Simulation summary

Within r²SCAN, MnBe (Pm-3m) is found to have a net magnetic moment of 2.77 μB/formula unit.

Within r²SCAN, Ta7V6 (No. 166) is found to have a total magnetic moment per formula unit of 0.00 μB.